Formula	Space group	Method	Remark	Result
Ca2CrO4	Pbam	HSE06	the magnetic order is undecided	magnetic moment per formula unit 2.00 μB
Tl4UPu3S8	R-3m	r2SCAN+rVV10	-	net magnetic moment 18.00 μB per formula unit
Sn₃Br₂Cl₄	No. 38	optB86b-vdW	-	total magnetic moment per formula unit 0.00 μB
PtGd₂	No. 62	r2SCAN	-	net moment per formula unit 15.2 μB
Ta₂Cu₂O₇	No. 5	rSCAN	-	net magnetic moment 0.00 μB per formula unit
InHf₂MgB₄	No. 25	r2SCAN	-	total magnetization per formula unit 0.00 Bohr magnetons
Sb2O3	Ama2	PBE	-	total magnetization per formula unit 0.00 Bohr magnetons
low clinoenstatite magnesium metasilicate	-	r2SCAN	-	magnetic moment 0.00 μB/formula unit